## Ba3O2 (space group I4_1md)
r²SCAN+rVV10 results
crystal density: 4.04 g/cm^3
E_compound − E_competing phases: 84 meV atom⁻¹
crystal binding energy relative to isolated atoms: 4.64 eV/atom
electronic density of states at the Fermi level N(E_F): 0.18 per eV per atom

## LaRh2In5 (space group Immm)
DFT-r2SCAN results
bulk modulus B_0: 82 GPa